formula, space group, method, remark, result, experiment
AcCdSbO, P4/nmm, r2SCAN, -, E_above_hull 0.0 meV atom⁻¹; E_coh per atom 4.43 eV atom⁻¹; volumetric mass density 8.05 g cm⁻³; DFT+SOC formation energy -1.935 eV atom⁻¹, -
triclinic Cu2FeSbO6, "P1, #1", r2SCAN+U, -, E_above_hull 88 meV atom⁻¹; volumetric mass density 6.27 g cm⁻³; DFT+SOC formation energy -1.262 eV atom⁻¹, -
monoclinic SrNiPuO6, "C2/c, #15", r2SCAN+U, -, E_above_hull 124 meV atom⁻¹; volumetric mass density 6.31 g cm⁻³, -
monoclinic TlAgV2O6, "C2/c, #15", r2SCAN, -, E_above_hull 0.0 meV atom⁻¹; E_coh per atom 5.13 eV atom⁻¹; volumetric mass density 5.45 g cm⁻³; DFT+SOC formation energy -1.973 eV atom⁻¹, -
monoclinic Ba2SiS4 (barium orthothiosilicate), "P21/c, #14", r2SCAN+rVV10, -, E_above_hull 29 meV atom⁻¹; E_coh per atom 4.97 eV atom⁻¹; volumetric mass density 3.85 g cm⁻³, "Ba2SiS4 (orthorhombic, Pnma): density 3.936 g/cm³ (single crystal, X-ray density)"
trigonal K3MgV2F9, "P-3m1, #164", r2SCAN+U, -, E_above_hull 0.0 meV atom⁻¹; volumetric mass density 3.37 g cm⁻³, -
monoclinic NpOBr2, "Cm, #8", r2SCAN+rVV10, -, E_above_hull 0.0 meV atom⁻¹; E_coh per atom 5.07 eV atom⁻¹; volumetric mass density 7.27 g cm⁻³; DFT+SOC formation energy -2.385 eV atom⁻¹, -
monoclinic TlPm(SeO4)2, "C2/m, #12", r2SCAN, 4f levels left out, E_above_hull 0.0 meV atom⁻¹; volumetric mass density 4.67 g cm⁻³; DFT+SOC formation energy -1.445 eV atom⁻¹, -
monoclinic C7H4N2O2Se, "P21, #4", r2SCAN+rVV10, -, E_above_hull 513 meV atom⁻¹; E_coh per atom 5.00 eV atom⁻¹; volumetric mass density 2.04 g cm⁻³, -
trigonal Np2H2I3Cl, "P3m1, #156", r2SCAN+rVV10, -, E_above_hull 5 meV atom⁻¹; E_coh per atom 3.91 eV atom⁻¹; volumetric mass density 7.03 g cm⁻³; DFT+SOC formation energy -1.324 eV atom⁻¹, -
Sr2CaSb2, P-3m1, r2SCAN+rVV10, -, E_above_hull 70 meV atom⁻¹; E_coh per atom 3.52 eV atom⁻¹; volumetric mass density 4.19 g cm⁻³; DFT+SOC formation energy -1.181 eV atom⁻¹, -
rhombohedral CoTi4(PO4)6, "R-3, #148", r2SCAN+U, -, E_above_hull 0.0 meV atom⁻¹; volumetric mass density 3.11 g cm⁻³, -
triclinic C10H8F2O2, "P-1, #2", r2SCAN+rVV10, -, E_above_hull 505 meV atom⁻¹; E_coh per atom 4.84 eV atom⁻¹; volumetric mass density 1.72 g cm⁻³, -
monoclinic NaTm(SO4)2, "P21/m, #11", r2SCAN, 4f levels left out, E_above_hull 0.0 meV atom⁻¹; volumetric mass density 4.28 g cm⁻³, -
monoclinic CsLaSiS4, "P21/m, #11", r2SCAN+rVV10, -, E_above_hull 0.0 meV atom⁻¹; E_coh per atom 4.91 eV atom⁻¹; volumetric mass density 3.67 g cm⁻³, "CsLaSiS4 (orthorhombic): density 3.659 g/cm³ (single crystal, calculated from X-ray cell)"
monoclinic LiTlCe2Br8, "P2/m, #10", r2SCAN+U, -, E_above_hull 72 meV atom⁻¹; volumetric mass density 4.31 g cm⁻³, -
monoclinic Sc2Ti2O7, "C2/m, #12", r2SCAN, -, E_above_hull 10 meV atom⁻¹; E_coh per atom 6.95 eV atom⁻¹; volumetric mass density 3.43 g cm⁻³, -
triclinic C24H20CdN10O6, "P-1, #2", r2SCAN+rVV10, -, E_above_hull 342 meV atom⁻¹; E_coh per atom 4.96 eV atom⁻¹; volumetric mass density 1.85 g cm⁻³, -
LaBSe3, Pna21, r2SCAN, -, E_above_hull 39 meV atom⁻¹; E_coh per atom 4.81 eV atom⁻¹; volumetric mass density 5.28 g cm⁻³, -
C11H15N3O7, P-1, r2SCAN+rVV10, -, E_above_hull 352 meV atom⁻¹; E_coh per atom 4.60 eV atom⁻¹; volumetric mass density 1.54 g cm⁻³, -
rhombohedral In7S10, "R32, #155", r2SCAN+rVV10, -, E_above_hull 64 meV atom⁻¹; E_coh per atom 3.60 eV atom⁻¹; volumetric mass density 4.18 g cm⁻³, -
Rb2NpPuBr8, P-1, r2SCAN+rVV10, -, E_above_hull 80 meV atom⁻¹; E_coh per atom 3.77 eV atom⁻¹; volumetric mass density 4.72 g cm⁻³; DFT+SOC formation energy -1.890 eV atom⁻¹, -
monoclinic TlAg2RuCl8, "P2/m, #10", r2SCAN+rVV10, -, E_above_hull 23 meV atom⁻¹; E_coh per atom 2.97 eV atom⁻¹; volumetric mass density 4.73 g cm⁻³; DFT+SOC formation energy -0.804 eV atom⁻¹, -
C6H5N3O3, P21/c, r2SCAN+rVV10, -, E_above_hull 482 meV atom⁻¹; E_coh per atom 4.85 eV atom⁻¹; volumetric mass density 1.62 g cm⁻³, -
orthorhombic PbCuScSe3, "Cmcm, #63", r2SCAN, -, E_above_hull 2 meV atom⁻¹; E_coh per atom 4.14 eV atom⁻¹; volumetric mass density 6.80 g cm⁻³; DFT+SOC formation energy -1.044 eV atom⁻¹, -
triclinic C11H10O4, "P-1, #2", r2SCAN+rVV10, -, E_above_hull 245 meV atom⁻¹; E_coh per atom 5.07 eV atom⁻¹; volumetric mass density 1.47 g cm⁻³, -
cubic Yb4Al6PoO12, "I-43m, #217", r2SCAN, -, E_above_hull 9 meV atom⁻¹; E_coh per atom 6.00 eV atom⁻¹; volumetric mass density 5.37 g cm⁻³; DFT+SOC formation energy -3.109 eV atom⁻¹, -
monoclinic Li4ScOsO6, "C2, #5", r2SCAN, -, E_above_hull 5 meV atom⁻¹; E_coh per atom 5.24 eV atom⁻¹; volumetric mass density 5.29 g cm⁻³; DFT+SOC formation energy -2.283 eV atom⁻¹, -
tetragonal Hf3Ni4Bi2Sb2, "I-42m, #121", r2SCAN, -, E_above_hull 11 meV atom⁻¹; E_coh per atom 4.81 eV atom⁻¹; volumetric mass density 10.59 g cm⁻³; DFT+SOC formation energy -0.479 eV atom⁻¹, -
CdNi(TeO3)2, P1, r2SCAN+U, -, E_above_hull 96 meV atom⁻¹; volumetric mass density 6.30 g cm⁻³; DFT+SOC formation energy -1.169 eV atom⁻¹, -
monoclinic CsPbVS4, "P21/m, #11", r2SCAN+rVV10, -, E_above_hull 0.0 meV atom⁻¹; E_coh per atom 4.09 eV atom⁻¹; volumetric mass density 4.27 g cm⁻³; DFT+SOC formation energy -1.031 eV atom⁻¹, -
hexagonal ScF3 (scandium trifluoride), "P6/mmm, #191", r2SCAN, -, E_above_hull 9 meV atom⁻¹; E_coh per atom 5.91 eV atom⁻¹; volumetric mass density 2.37 g cm⁻³, "ScF3 (Pm-3m): cohesive energy 5.86 eV per atom (heats of formation), density 2.53 g/cm³ (293 K)"